compound  space group  functional  remark  total magnetic moment per formula unit [μB]
Lu2O2(SO4)  #15  r2SCAN+rVV10  -  0.00
Ag2CuMnO4  #12  r2SCAN+U  the magnetic order is undecided  0.00
KTa(AsO4)2  #148  r2SCAN meta-GGA  -  0.00
ThFe2GeSi  #107  r2SCAN meta-GGA  -  0.00